Calculated properties

tetragonal BaMnGa₂Ge [P4/mmm] ((100) biaxial strain, ε = -1.2%) was studied in MACE-MPA-0 (machine-learned potential) (remark: without LO-TO splitting), where its highest zone-center phonon frequency equals 297 cm⁻¹.

KAgAlF6 [C2] was studied in HSE06 hybrid DFT, where its sizes of the largest moments within atomic spheres (Ag) equals 0.64 μB.

triclinic BaCo₄InO₇ [P1] was studied in HSE06 hybrid DFT, where its electronic permittivity equals 4.63, its refractive index equals 2.15, its birefringence equals 0.061, its reflectance below the gap equals 0.134 and its electronic polarisability equals 22.3 Å³ per formula unit.

WZ InP was studied in r2SCAN meta-GGA, where its shear modulus equals 34 GPa and its Young's modulus equals 87 GPa. Experimentally, InP (zincblende, F-43m) has a shear modulus of 36.5 GPa (isotropic polycrystal average) and a Young's modulus of 92 GPa (single crystal, 300 K, any direction within (111) plane, derived from measured elastic constants, ultrasound velocity).

Within r2SCANh, trigonal ScMg₃Al₅C₆ [P31m] is found to have a volume of 11.9 Å³ per atom.

Within PET-OMat-S (machine-learned potential), trigonal TiCo₂PtSi₅ [P3m1] is found to have a formation energy of -0.55 eV per atom.

orthorhombic Nb₆Mg₃Ag [Amm2] was studied in HSE06 hybrid DFT, where its calculated band gap equals 0.00 eV.

triclinic Li₄V₅O₁₀ [P1] was studied in HSE06 hybrid DFT, where its calculated least direct gap equals 2.23 eV.

amorphous Ge31Te48Se21 was studied in r2SCAN+rVV10 (remark: a learned potential made the glass; its conductivities tend to be high), where its Cahill-Pohl minimum thermal conductivity at 300 K equals 0.25 W/(m K), its Cahill-Pohl minimum thermal conductivity at high temperature equals 0.25 W/(m K), its longitudinal speed of sound equals 2.22 km/s and its transverse speed of sound equals 1.22 km/s.

monoclinic In₂AlCrS₆ [C2/c] was studied in r2SCAN and PBEsol+U, where its static dielectric constant equals 16.9.

Within r2SCAN meta-GGA, the (110) surface of Sc5Te2 [Cmcm] (ending in Sc over Sc and Te) is found to have a work function of 3.16 eV.

Within r2SCAN meta-GGA, tetragonal V₅Al₃ [I4/mmm] is found to have an interband ε2 (3 eV) of 19 and an interband ε2 (5 eV) of 7.8.

cubic Rb₄YNp₃O₁₂ [Im3̄m] was studied in r2SCAN meta-GGA, where its net spin moment (with spin-orbit coupling) equals 1.86 μB per formula unit.

Within r2SCAN, with a whole hole, orthorhombic Co₃Si [Cmcm] (element: Si, hole: whole) (remark: may be 1 to 2 eV off in a magnet with no gap) is found to have a first inflection of the Si K edge with a whole hole of 1839.7 eV, a first peak of the Si K edge with a whole hole of 1844.7 eV and a tallest peak of the Si K edge with a whole hole of 1844.7 eV.

tetragonal CsClF [I4/mmm] was studied in SG4, where its lowest optical phonon at the zone centre (negative if imaginary) equals 36.38 cm⁻¹.

monoclinic IrPTe [P2₁/c] (absolute temperature 300 K) was studied in r2SCAN meta-GGA, where its frequency below which heat is carried (50%) equals 89 cm-1 and its frequency below which heat is carried (90%) equals 132 cm-1.

Within r2SCAN meta-GGA, Zn2GaSiAs4 [I-42m] (remark: metallic, and in good metals electrons carry most of the heat) is found to have a bulk over shear modulus of 2.59, a longitudinal sound speed of 4.67 km/s, a transverse sound speed of 2.36 km/s, a mean sound speed of 2.64 km/s, a Debye temperature of 281 K and a minimum lattice thermal conductivity of 0.67 W/(m K).

Within r2SCAN meta-GGA, cubic Rb₂HgPdF₆ [Fm3̄m] is found to have a calculated band gap of 0.87 eV.

Within r2SCAN meta-GGA, the interface between a-Zr₀.₆Y₀.₄O₁.₈ and 1L-MoS₂ (remark: a learned potential made the glass; this method failed its lab check) is found to have an insulator density of 5.144 g/cm³ and an insulator's optical permittivity of 4.191.

Within HSE06 + SOC, p-type carriers in rhombohedral KPd₂O₃ [R3̄m] is found to have a Seebeck coefficient at 300 K (doping 1e+18 per cm³) of 588 μV/K, a Seebeck coefficient at 300 K (doping 1e+19 per cm³) of 390 μV/K, a Seebeck coefficient at 300 K (doping 1e+20 per cm³) of 194 μV/K and a Seebeck coefficient at 300 K (doping 1e+21 per cm³) of 49 μV/K.

The (110) surface of Sc3RuPt2 [P4/mmm] (4.6 Å film) was studied in HSEsol, where its work function equals 3.84 eV.

Within r2SCAN + SOC, p-type carriers in trigonal Hf₂N₂S [P3̄m1] is found to have a Seebeck coefficient at 600 K (doping 1e+18 per cm³) of 495 μV/K, a Seebeck coefficient at 600 K (doping 1e+19 per cm³) of 300 μV/K, a Seebeck coefficient at 600 K (doping 1e+20 per cm³) of 132 μV/K and a Seebeck coefficient at 600 K (doping 1e+21 per cm³) of 50 μV/K.

Within r2SCAN + SOC, conduction electrons in monoclinic Ba₅B₄O₁₀F₂ [C2/c] is found to have a highest power factor over relaxation time (300 K) of 6.7 ×10¹⁰ W/(m K² s), a highest power factor over relaxation time (600 K) of 12 ×10¹⁰ W/(m K² s) and a highest power factor over relaxation time (900 K) of 13 ×10¹⁰ W/(m K² s).

Within PET-OMat-S (machine-learned potential), Y3Hg2Ga [P4/mmm] (on the lattice of Y3Au2Ga) is found to have a lowest optical phonon at the zone centre (negative if imaginary) of 56.24 cm⁻¹.

trigonal Ni₂H [P3̄m1] was studied in r2SCAN meta-GGA, where its field gradient Vzz (Ni) equals -2.09 ×10²¹ V/m², its field gradient's asymmetry (Ni) equals 0.00, its quadrupole coupling size (Ni) equals 8.17 MHz, its highest NQR line (Ni) equals 4.09 MHz and its field gradient Vzz (H) equals 0.02 ×10²¹ V/m².

Within r2SCAN meta-GGA, hexagonal Zr₄CuInC₂ [P6̄m2] is found to have an absorption of a small sphere in water (400 to 700 nm) of 14 μm²/μm³ and an absorption of a small sphere in water (700 to 1350 nm) of 6.6 μm²/μm³.

tetragonal Ba₂NiIrSi₂ [P4̄m2] was studied in r2SCAN+rVV10, where its field gradient Vzz (Ba) equals -11.1 ×10²¹ V/m², its field gradient's asymmetry (Ba) equals 0.04, its quadrupole coupling size (Ba) equals 63.6 MHz, its highest NQR line (Ba) equals 31.8 MHz, its field gradient Vzz (Ni) equals -1.77 ×10²¹ V/m² and its field gradient's asymmetry (Ni) equals 0.00.

monoclinic FrH₄I₃ [C2/m] was studied in r2SCAN+rVV10, where its nearest neighbours (H–H) equals 0.75 Å, its nearest neighbours (I–I) equals 2.95 Å and its nearest neighbours (Fr–H) equals 3.42 Å.

Electrons in Ba3LaIrO6 [R-3c] was studied in HSE06 + SOC, where its Seebeck coefficient at 900 K (doping 1e+18 per cm³) equals -678 μV/K, its Seebeck coefficient at 900 K (doping 1e+19 per cm³) equals -480 μV/K, its Seebeck coefficient at 900 K (doping 1e+20 per cm³) equals -284 μV/K and its Seebeck coefficient at 900 K (doping 1e+21 per cm³) equals -102 μV/K.

tetragonal Pd₉Au₂Sn [P4/mmm] was studied in r2SCAN meta-GGA, where its states at Fermi level with spin-orbit coupling equals 0.79 per eV per atom.

tetragonal Cs₂HgPdCl₆ [I4/mmm] was studied in GW (G0W0 from r2SCAN), where its calculated least direct gap equals 2.19 eV, its quasiparticle weight at valence top equals 0.69, its quasiparticle weight at conduction bottom equals 0.73, its calculated band gap with spin-orbit coupling equals 2.05 eV and its calculated least direct gap with spin-orbit coupling equals 2.18 eV.

Within r2SCAN+rVV10, BaAgTeCl [P4/nmm] is found to have a formation energy of -1.71 eV per atom.